Simulation summary

Formula	Symmetry	Functional	d_max from Mg to its first coordination shell [Å]
Mg₂Cd₃Se₂Te₃	Imm2, No. 44	r2SCAN	2.785